| formula | space group | method | electron population outside the atomic regions per formula unit |
|---|---|---|---|
| Ba5Zn2 | C2/c | r2SCAN | 0.17 |